Calculated properties

Calculations on La2Ni4AgSi3 (P-4m2) with DFT-r2SCAN yield a formation energy relative to the convex hull of 84 meV per atom, a cohesive energy of the solid of 4.92 eV/atom, an electronic DOS g(EF) of 0.67 per eV per atom, a bare Sommerfeld coefficient of 15.7 mJ/(mol K²) and a volumetric mass density of 7.00 g/cc.
Calculations on ordered Hf1.5Ti0.5Zn (P4mm, No. 99) with DFT-r2SCAN yield a formation energy relative to the convex hull of 10 meV per atom, a cohesive energy of the solid of 4.64 eV/atom, an electronic DOS g(EF) of 0.76 per eV per atom, a bare Sommerfeld coefficient of 5.40 mJ/(mol K²), a volumetric mass density of 10.59 g/cc and a SOC-corrected formation energy of -0.189 eV/atom.
With DFT-r2SCAN, we obtain for Ca3Zn2In4 (C2/m, No. 12) a formation energy relative to the convex hull of 16 meV per atom, a cohesive energy of the solid of 2.58 eV/atom, an electronic DOS g(EF) of 0.30 per eV per atom, a bare Sommerfeld coefficient of 6.39 mJ/(mol K²) and a volumetric mass density of 5.24 g/cc.
Calculations on SrLa2Y (R3m, No. 160) with DFT-r2SCAN yield a formation energy relative to the convex hull of 84 meV per atom, a cohesive energy of the solid of 3.36 eV/atom, an electronic DOS g(EF) of 0.92 per eV per atom, a bare Sommerfeld coefficient of 8.72 mJ/(mol K²) and a volumetric mass density of 4.62 g/cc.